Computed values

| Crystal | Symmetry | Case | Functional | Remark | Result |
|---|---|---|---|---|---|
| K3LaEr2Se6 | C2/m | - | r²SCAN+rVV10 | - | formation energy from the elements -2.1 eV per atom |
| KF·2H2O | Pmc21 | K monovacancy | DD-RSH-CAM | further charges may be stable | trap level Et − Ev (0/1-) 4.51 eV; trap depth Ec − Et (0/1-) 7.09 eV |
| NiPd2B | Pmma | - | DFT-r2SCAN | - | Ni–B nearest-neighbor distance 2.10 Å; Pd–B nearest-neighbor distance 2.10 Å |
| Ba5Bi2 | C2/c | - | r²SCAN+rVV10 | - | net magnetization 0.0 μB/atom |
| WMoTiC3 | P-6 | - | vdW-DF3-opt2 | - | calculated E_gap 0.0 eV |
| LiTlBaCl4 | P21/m | - | r²SCAN+rVV10 | - | Li-site Vzz -0.051 ×10²¹ V/m²; EFG asymmetry parameter η at the Li site 0.67; Li quadrupolar coupling magnitude 0.049 MHz; highest Li NQR frequency 0.026 MHz; Tl-site Vzz -4.30 ×10²¹ V/m²; EFG asymmetry parameter η at the Tl site 0.34 |
| Ba2MgPt3Ga4 | P-4m2 | - | DFT-r2SCAN | - | reflectance at a wavelength of 450 nm 50 %; reflectance at a wavelength of 550 nm 58 %; reflectance at a wavelength of 633 nm 57 %; reflectance at a wavelength of 650 nm 58 % |
| Hf5Co | P4/mmm | - | DFT-r2SCAN | - | near-Fermi-level density of states (DOS, window half-width ≈ 0.2 eV) 1.022 states/eV per atom |
| K2ScRuO6 | Fm-3m | Rb replacing K, 1 in 8 | TPSS | - | near-Fermi-level density of states (DOS, window half-width ≈ 0.4 eV) 0.406 states/eV per atom |
| CaRh2IrGa4 | R-3m | - | DFT-r2SCAN | - | volume-normalised absorption cross-section of a small spherical particle in water over 400–700 nm 18 μm²/μm³; volume-normalised absorption cross-section of a small spherical particle in water over 700–1350 nm 5.6 μm²/μm³ |
| La2AgGaS5 | Cmc21 | - | DFT-r2SCAN | - | one-dimensional r.m.s. amplitude of vibration of silver atoms at 0 K 0.053 Å; one-dimensional r.m.s. amplitude of vibration of lanthanum atoms at 0 K 0.038 Å; one-dimensional r.m.s. amplitude of vibration of gallium atoms at 0 K 0.044 Å; one-dimensional r.m.s. amplitude of vibration of sulfur atoms at 0 K 0.053 Å |
| CaAu3Si | P4/nmm | - | DFT-r2SCAN | - | intermediate principal plasma energy normalized to the largest 0.93; α_sol (flat surface) 36 %; light transmittance τv of a layer of thickness 10 nm under daylight illumination 35 %; −ε′/ε″ (633 nm) 0.70; R(633 nm) 63 %; reflectance difference between polarizations at 633 nm 17 points |